InGa6N7 (indium gallium nitride) (R3m, #160), -0.5% uniaxial deformation along [1-100]
functional: DFT-r2SCAN
mean electron mass: 0.15 m_e

TaRuAs (tantalum ruthenium arsenide) (F-43m, #216)
functional: DFT-r2SCAN
mean electron mass: 0.33 m_e

Ba3LaScS6 (R-3c)
functional: r2SCAN+rVV10
mean electron mass: 1.40 m_e

NaO2Cl (C2/c, #15), (100) slab, 14.5 Å thick
functional: DFT-r2SCAN
surface electron affinity: 2.45 eV